crystal & space group & system & functional & remark & result \\
\hline
Mg2CdS3 & Fdd2 & (132) surface, ending in Mg2CdS3 over Mg2CdS3, from the bulk band edges & DFT (r2SCAN) & - & surface ionization potential (IP) 6.66 eV \\
MgTi5O10 & P21/m & - & DFT (r2SCAN) & - & μ_0M 0.13 T; spin polarization at E_F 100 % \\
calcium(001) in contact with rock salt-structured potassium bromide (001) & - & - & r2SCAN+rVV10 with HSE06 band edges & - & n-type Schottky barrier 0.650 eV \\
ZnPt₃O₆ & Cmmm, no. 65 & N at the O position (N(O)), Wyckoff 8p, x = 0.21, y = 0.37, z = 0, μ_i fixed by the competing phases the host would decompose into & r2SCAN with HSE06 band edges & further charges may be stable & E_f(q = 0, E_F = E_VBM) 2.38 eV; E_f(q = -1, E_F = E_VBM) 2.60 eV \\
KBaUS₄ & I4mm, no. 107 & - & r2SCAN+rVV10 & - & uranium 5f band centre (filled states only, valence band top at zero) -0.99 eV; electron occupation of the 3p subshell per sulfur atom 4.7; sulfur 3p band centre (filled states only, valence band top at zero) -1.94 eV \\
3C-Ag(100) on a tetragonal TaMoN(001) substrate & - & - & r2SCAN+rVV10 & - & interfacial work of separation 1.49 J/m2; shortest interatomic distance across the interface 2.42 angstrom; contact potential 1.57 eV \\
AsP & R3m, no. 160 & - & the RPA on formation and cohesion (on r2SCAN's orbitals) & - & formation energy E_f at the RPA level 0.08 eV per atom \\
BaO₃ & Aea2, no. 41 & - & DFT (r2SCAN) & - & EFG V_zz (Ba) -11.8 ×10²¹ V/m²; EFG asymmetry parameter η at the Ba site 0.28; Ba quadrupolar coupling constant C_Q (absolute value) 67.1 MHz; position of the highest-frequency peak in the barium NQR spectrum 34.0 MHz \\
CsCo₂P₂ & I4/mmm, no. 139 & - & DFT (r2SCAN) & metallic, and in good metals electrons carry most of the heat & Pugh's ratio B/G 1.38; speed of longitudinal sound waves 4.82 km s⁻¹; transverse sound velocity 2.93 km s⁻¹; v_m 3.23 km s⁻¹; Debye temperature θ_D 357 K; lower limit of lattice thermal conductivity 0.82 W m-1 K-1 \\
wurtz-stannite AgCd₂GaS₄ & - & Mn at the Ga position (Mn(Ga)), under the most favorable growth conditions for the defect & r2SCAN with HSE06 band edges & - & E_f(q = -1, E_F = E_VBM) 1.54 eV \\
Cu₄Zr₂Se₅S & Cm, no. 8 & - & DFT-PBEsol & - & E_form -0.78 eV per atom \\
zircon-type LuVO4 & I41/amd & interstitial H & hybrid DFT (HSE06) & - & (1+/0) thermodynamic transition level above the valence band edge 3.19 eV; (1+/0) thermodynamic transition level below the conduction band edge 1.29 eV \\
SrYNi2In4 & Amm2 & - & DFT (r2SCAN) & - & resistivity × MFP, worst axis 21.7 ×10⁻¹⁶ Ω m² \\
B₂TeO₅ & C2/c, no. 15 & - & r2SCAN+rVV10 & - & area-normalized exfoliation energy 16.2 meV/Å²; exfoliation energy 46 meV/atom; ionisation energy I of the free-standing layer 7.73 eV \\
FePd & Pmma & - & DFT (r2SCAN) & - & EFG V_zz (Fe) -4.02 ×10²¹ V/m²; EFG asymmetry parameter η at the Fe site 0.43; EFG V_zz (Pd) -1.80 ×10²¹ V/m²; EFG asymmetry parameter η at the Pd site 0.85; Pd quadrupolar coupling constant C_Q (absolute value) 28.7 MHz; position of the highest-frequency peak in the palladium NQR spectrum 7.79 MHz \\
LiN₃·H₂O & P6₃/mcm, no. 193 & - & r2SCAN shifted to the HSE06 gap & - & long-wavelength refractive index 1.74; electronic dielectric constant 3.04; real refractive index (589 nm) 1.78; birefringence Δn at long wavelengths 0.445; birefringence at a wavelength of 589 nm 0.486; Abbe number 27 \\
TaHSe & P3̄m1, no. 164 & - & hybrid DFT (HSE06) & - & theoretical E_gap 0.00 eV \\
Au₄In₃Sb & Pmm2, no. 25 & - & DFT (r2SCAN) & - & plasma energy ħω_p 6.40 eV; r.m.s. Fermi speed 10.3 ×10⁵ m/s; bulk resistivity × electron mean free path 12.9 ×10⁻¹⁶ Ω m²; ħω_p,min 5.25 eV; max. plasma freq. 7.08 eV; electrical resistivity times electron mean free path (ρ·λ) for transport along the best axis 10.7 ×10⁻¹⁶ Ω m² \\
Sc₂Cu₂Zn & Immm, no. 71 & - & DFT (r2SCAN) & - & second-order elastic constant C44 18.0 GPa; second-order elastic constant C55 34.0 GPa; second-order elastic constant C66 75.4 GPa \\
Hf₂ZrP₂ & P4/mbm, no. 127 & - & DFT (r2SCAN) & - & minimum Hf–P interatomic distance 2.67 angstrom; minimum Zr–P interatomic distance 2.70 angstrom \\
FePt₃B₄ & Pmm2, no. 25 & using the FeNi₃B₄ cell parameters & DFT (r2SCAN) & - & density of states within about 0.2 eV of the Fermi energy 0.284 states/eV per atom \\
Cu₂CdGeSe₂Te₂ & P1, no. 1 & P1-type order, 50% pairs of dissimilar atoms & DFT (r2SCAN) & - & density 5.759 g/cc; nearest-neighbor distance averaged over all atoms 2.476 angstrom; a 7.217 angstrom; unit-cell parameter b 7.251 angstrom; length of lattice vector c 8.434 angstrom \\
MgHgTe2 & I-42d & - & r2SCAN+rVV10 and r2SCAN & - & dominant Raman mode frequency 54 cm^-1; integrated intensity of the strongest Raman line as a percentage of the total 59; absolute Raman efficiency of the dominant peak 1900 ×10⁻⁹ per cm per sr; differential Raman cross section per unit volume summed over all lines 3200 ×10⁻⁹ per cm per sr; average high-frequency dielectric constant ε_∞ 7.62 \\
Zr₂WAl₂ & P4/mbm, no. 127 & - & PET-MAD-S 1.6 (machine-learned potential) & - & K_0 126 GPa \\